Computed values

crystal; symmetry; case; functional; remark; result
In7P5Sb2; R3m; -; PET-MAD-S 1.6 (machine-learned potential); -; lowest zone-center optical phonon frequency (negative if imaginary) 24.24 cm-1
cubic VNiRuAl; F-43m; -; r2SCAN meta-GGA; -; "number of electrons in occupied 3d states per V atom 3.8; occupied V 3d band center relative to the Fermi level -2.29 eV; number of electrons in occupied 3d states per Ni atom 8.8; occupied Ni 3d band center relative to the Fermi level -2.80 eV; number of electrons in occupied 4d states per Ru atom 7.5; occupied Ru 4d band center relative to the Fermi level -3.05 eV"
monoclinic AgVMoTeO8; C2; -; r2SCAN meta-GGA; -; "rigidity modulus 23 GPa; Young's modulus 59 GPa"
monoclinic C21H14F2OS; P21; -; r2SCAN+rVV10; -; "number of electrons in occupied 2p states per C atom 2.8; C 2p-band center vs. VBM (occupied states) -5.29 eV; number of electrons in occupied 1s states per H atom 0.7; H 1s-band center vs. VBM (occupied states) -6.27 eV; number of electrons in occupied 2p states per O atom 4.1; O 2p-band center vs. VBM (occupied states) -5.77 eV"
monoclinic La4IrSi; P21/m; -; r2SCAN meta-GGA; -; net spin moment with SOC 0.60 μB per formula unit
monoclinic YScW2N6; C2/c; 300 K; r2SCAN meta-GGA; -; "phonon thermal conductivity (κph) 8.0 W/m·K; lattice thermal conductivity κ_pure of isotopically pure material 8.0 W/m·K; lattice thermal conductivity of a polycrystal with 100 nm grains 4.5 W/m·K; phonon thermal diffusivity Dph 4.0 mm²/s; CV 2.02 MJ/(m³ K); anharmonic phonon line width in % of frequency (heat-capacity-weighted average) 1.7"
SiGe(110)/Hf2Ga3 interface; -; -; r2SCAN meta-GGA; -; interface energy 0.82 J/m2
Sc4Al3N7; Cm; neutral Al vacancy (site 1 of 3), 42-atom cell, from the pure elements; r2SCAN meta-GGA; -; formation enthalpy 8.17 eV
orthorhombic Mg2OSe; Pmmn; F_O; HSE06 hybrid DFT; -; "(0/+) CTL above the VBM 3.55 eV; (0/+) CTL below the CBM 0.02 eV"
monoclinic C12H10O4PbS2; C2/c; -; r2SCAN+rVV10; -; "hole mass along the b-axis 8.0 m_e; m* of holes at 4° from the normal to (001) 12 m_e"
TiNbMoIr; F-43m; -; r2SCAN meta-GGA; -; "real part of the relative permittivity at 633 nm 2.2; imaginary part of the relative permittivity at 633 nm 59"
hexagonal Nb4GeB2P; P-6m2; -; r2SCAN meta-GGA; -; cell volume per atom 14.6 Å^3/atom
tetragonal CaMgGa3; I-4m2; -; r2SCAN meta-GGA; -; "interband ε2 at 3 eV 19; interband ε2 at 5 eV 5.7"
CoNi6Cu; P4/mmm; -; r2SCAN meta-GGA; -; "μ0M 0.81 T; spin polarization at the Fermi level -64 %"
hexagonal LaZn2; P63/mmc; -; r2SCAN meta-GGA; -; "electric field gradient Vzz at La 5.44 ×10²¹ V/m²; quadrupole asymmetry parameter for lanthanum 0.00; La quadrupolar coupling constant CQ (absolute value) 27.1 MHz; highest La NQR frequency 5.80 MHz"
(010)-oriented monoclinic C2H10AlB5N2O10 surface; Pc; H (out of OH) termination above O (out of OH) and H; r2SCAN+rVV10; -; specific surface energy 0.96 J/m2
tetragonal gallium(III) arsenate; I-4; -; r2SCAN meta-GGA; -; bulk modulus B0 25 GPa
cubic MgTiRhAl; F-43m; -; HSE06 + spin-orbit coupling; -; "undoped thermopower S at 600 K with relaxation time inversely proportional to the DOS -603 μV/K; undoped thermopower S at 900 K with relaxation time inversely proportional to the DOS -391 μV/K"
triclinic BaAl2(P2O7)2; P-1; -; r2SCAN meta-GGA; -; "rms displacement u_rms of P along [100] at T = 298 K 0.063 Å; RMS atomic displacement (P, b axis, 298 K) 0.062 Å; √⟨u_c²⟩ of P at 298 K 0.062 Å; rms displacement u_rms of O along [100] at T = 298 K 0.083 Å; RMS atomic displacement (O, b axis, 298 K) 0.082 Å; √⟨u_c²⟩ of O at 298 K 0.082 Å"
rhombohedral Ni3AuSi6; R-3m; -; r2SCAN meta-GGA; -; "dip position in the reflection spectrum 560 nm; R_min at the reflectivity dip 48 %"
Ag2Cu2O3; I41/amd; (112) surface, ending in half a plane of AgCuO2 over AgCuO, from the bulk band edges; HSE06 hybrid DFT; -; surface ionization potential 6.23 eV
tetragonal TiRh4; I4/mmm; -; HSE06 hybrid DFT; -; lowest zone-center optical phonon frequency (negative if imaginary) 22.00 cm-1
monoclinic AgCdInSe3; Cm; Co_In, growth conditions giving the lowest defect formation energy; r2SCAN+rVV10 with HSE06 band edges; -; energy of defect formation with the Fermi level at the gap centre 0.76 eV
trigonal zinc tetracyanidoborate; P-3m1; isolated sheet, thickness 1 layer; HSE06+D3; -; cleavage energy 0.34 J/m2
monoclinic Ba2Co2ClF7; P21/m; -; r2SCAN+U; -; "rms displacement u_rms of Cl along [100] at T = 298 K 0.123 Å; RMS atomic displacement (Cl, b axis, 298 K) 0.111 Å; √⟨u_c²⟩ of Cl at 298 K 0.099 Å; rms displacement u_rms of F along [100] at T = 298 K 0.133 Å; RMS atomic displacement (F, b axis, 298 K) 0.129 Å; √⟨u_c²⟩ of F at 298 K 0.115 Å"
K2NiF4-type Ba2ZrO4; -; -; phonons at Γ and the response to a field (r2SCAN); -; "static permittivity entered in the AMSET transport calculation 35.6; ħω_po 59 meV"
rhombohedral Sr3P2O8(01-12) covered by orthorhombic perovskite NaMgF3(001); -; -; r2SCAN+rVV10; -; "work of separation (WoS) 1.06 J/m2; shortest nearest-neighbour distance across the interface 2.08 Å; interfacial dipole 1.23 eV"
Al substituting for Ge or Si at the Si0.75Ge0.25/Si(110) heterointerface; -; 1.19×10¹⁴ cm⁻²; r2SCAN meta-GGA; the alloy is an ordered stand-in; "energy change on moving the impurity from bulk silicon to the interface -0.15 eV; interfacial segregation energy relative to bulk Si0.75Ge0.25 0.02 eV; partition energy ΔE_part (Si0.75Ge0.25 − Si) -0.17 eV"
orthorhombic La2CuGa; Pmmn; -; r2SCAN meta-GGA; -; "La 5d partial density of states at the Fermi level per eV per La atom 0.75; La 4f partial density of states at the Fermi level per eV per La atom 0.090; Cu 3d partial density of states at the Fermi level per eV per Cu atom 0.094; Ga 4s partial density of states at the Fermi level per eV per Ga atom 0.044; Ga 4p partial density of states at the Fermi level per eV per Ga atom 0.27"
cubic Ca3Mg; Pm-3m; -; r2SCAN meta-GGA; -; formation enthalpy -0.01 eV atom⁻¹
Zr2GaSi; P21/m; -; r2SCAN meta-GGA; -; "reflectance at 450 nm 46 %; reflectance at 550 nm 48 %; reflectance at 633 nm 47 %; reflectance at 650 nm 47 %"
Zr2CBi; R-3m; -; r2SCAN meta-GGA; -; mean imaginary dielectric constant ε₂ due to interband transitions at wavelengths of 800 to 2500 nm 28